Simulation summary

1. BiSbI (Cm): PET-OMAD-S+D3(BJ) (machine-learned potential) unit cell volume (Z = 8) 750.5 Å³, volume per atom 31.27 Å³
2. HfSSe (P3m1, no. 156): rVV10 unit cell volume (Z = 3) 217.9 Å³, volume per atom 24.21 Å³